DFT results

compound  space group  theory  remark  result
orthorhombic BiSF  Pnma  r2SCAN with spin–orbit coupling  -  undoped Seebeck coefficient α at 900 K (scattering rate ∝ DOS) -802 μV/K
HgBeTe2  Cm  r2SCAN with spin–orbit coupling  The undoped crystal's own electrons and holes change the coefficient by 10 μV/K or more up to 10¹⁸ per cm³ at 900 K, and the second set's often at heavier doping and lower temperature too. Those values hang on the gap, and on giving electrons and holes the same relaxation time. r2SCAN usually makes a gap too narrow. HSE06 gives these bands a gap of 1.37 eV  undoped Seebeck coefficient α at 600 K (scattering rate ∝ DOS) 328 μV/K; undoped Seebeck coefficient α at 900 K (scattering rate ∝ DOS) 238 μV/K
hexagonal KMo3S3  P63/m  HSE06 with spin–orbit coupling  -  undoped Seebeck coefficient α at 600 K (scattering rate ∝ DOS) -7 μV/K; undoped Seebeck coefficient α at 900 K (scattering rate ∝ DOS) -4 μV/K
Hf2InC MAX phase  P63/mmc  r2SCAN with spin–orbit coupling  The undoped crystal's own electrons and holes change the coefficient by 10 μV/K or more up to 10²¹ per cm³ at 300 K, up to 10²¹ at 600 K and up to 10²¹ at 900 K, and the second set's often at heavier doping and lower temperature too. Those values hang on the overlap, and on giving electrons and holes the same relaxation time. r2SCAN can close a real gap  undoped Seebeck coefficient α at 300 K (scattering rate ∝ DOS) -3 μV/K
CdZnTeSe  R3m  r2SCAN with spin–orbit coupling  -  undoped Seebeck coefficient α at 600 K (scattering rate ∝ DOS) -824 μV/K; undoped Seebeck coefficient α at 900 K (scattering rate ∝ DOS) -561 μV/K
Ag2AsPSe4  P1  r2SCAN with spin–orbit coupling  -  undoped Seebeck coefficient α at 900 K (scattering rate ∝ DOS) -638 μV/K
orthorhombic LaS2  -  HSE06 with spin–orbit coupling  -  undoped Seebeck coefficient α at 900 K (scattering rate ∝ DOS) -693 μV/K
AgTiO(AsO4)  C2/c  r2SCAN with spin–orbit coupling  The holes are so heavy that they may hop rather than move in bands, which the calculation assumes  undoped Seebeck coefficient α at 900 K (scattering rate ∝ DOS) -938 μV/K